According to DFT (r2SCAN), La8AuGe5 in I-4 has an energy above hull of 26 meV/atom, a cohesive energy of 4.79 eV/atom, a states at Fermi level of 0.67 per eV per atom, an unenhanced Sommerfeld coefficient of 22.0 mJ/(mol K²), a density of 6.73 g/cm³ and a formation energy with spin-orbit coupling of -0.923 eV/atom.